Simulation summary

formula	space group	method	K<sub>0</sub> [GPa]
tantalum nickel phosphide Ta<sub>4</sub>NiP	I422	r2SCAN	242
YAB (YAl3(BO3)4)	R32	vdW-DF2, Reuss's bound, as under hydrostatic pressure	172